Formula & Space group & Theory & Result \\
\hline
W2(PO4)3 & R-3 & r2SCAN+U & electron mass (in the ab plane) 7.2 m_e; electron mass (along c) 36 m_e \\
AgScP2O7 & P2_1/c & r2SCAN & electron mass (at 7° from a) 0.55 m_e; electron mass (along b) 0.70 m_e; electron mass (at 7° from the normal to the ab plane) 0.74 m_e \\
C7H7BrN2O & P-1 & r2SCAN+rVV10 & electron mass (at 7° from [1−1−1]) 1.4 m_e; electron mass (at 2° from [11−1]) 2.0 m_e; electron mass (at 13° from [1−11]) 19 m_e \\
BiGa2RuO8 & Cmmm & r2SCAN & electron mass (along a) 3.5 m_e; electron mass (along b) 4.3 m_e \\